DFT results

Crystal  Space group  Theory  Remark  Result
ScPt₂In₂  Pmmn  DFT-r2SCAN  -  net magnetic moment 0.00 μB/formula unit
LaCu₃O₆  P31m  DFT-r2SCAN  -  total spin moment per formula unit 0.00 μB
GdSi₆₂N  R3m  DFT-r2SCAN  the magnetic order is undecided  total moment μ_tot 7.00 μB per formula unit
CsCl-type TiCo  -  HSE06+D3  -  total spin moment 0.87 μB/formula unit
Cs₂KAuF₆  P4/m  DFT-r2SCAN  -  total moment μ_tot 0.00 μB per formula unit
CsCl-type LuPd  Pm-3m  PBE0  -  net moment 0.00 μB/formula unit
Pd5Ni  P-62m  DFT (LDA)  -  total spin moment per formula unit 1.95 μB
GdSnAl3  I4mm  DFT-HSE06  another spin order may be lower  total moment μ_tot 7.31 μB per formula unit